Calculated properties

Crystal & Symmetry & Theory & Result \\
\hline
AlGaTeSe4 & I-4 & HSE06 & volume of the unit cell (14 atoms) 378.3 Å³ \\
Zr4IrCu3 & R-3m, No. 166 & r2SCAN & cell volume V (hexagonal axes, 24 atoms) 418.8 Å³ \\
corundum-type V2O3 & R-3c & r²SCAN+rVV10 & volume of the unit cell (hexagonal axes, 30 atoms) 297.9 Å³ \\
C16 Zr2Ni & - & HSE06 & unit-cell volume 220.2 Å³; number of formula units Z 4 \\
NaCu2NbS4 & Ama2, No. 40 & r2SCAN & conventional cell volume (Z = 4) 765.8 Å³ \\
Sr2HgAs2 & Cmc21, No. 36 & r²SCAN+rVV10 & cell volume (20 atoms) 567.6 Å³ \\
LuYSc2O6 & Imm2, No. 44 & MACE-MPA-0 (machine-learned potential) & volume of the conventional unit cell 253.8 Å³; number of atoms in the cell 20 \\
Ni2AgSn & Fm-3m & r2SCAN & unit cell volume (16 atoms) 229.4 Å³; volume per atom 14.34 Å³ \\
LuCo2B2C & I4/mmm, No. 139 & r2SCAN & cell volume (Z = 2) 124.6 Å³ \\
Pb2SnHgTe4 & Imm2, No. 44 & PBEsol & volume of the unit cell 999.1 Å³; number of formula units Z 4 \\
CsAcSeTe & R3m, No. 160 & r²SCAN+D3(BJ)-ATM+SOC & unit cell volume (hexagonal axes, 12 atoms) 503.2 Å³ \\
CdZnSi2P4 & I-4, No. 82 & r2SCAN & volume of the conventional unit cell 320.5 Å³; number of formula units Z 2 \\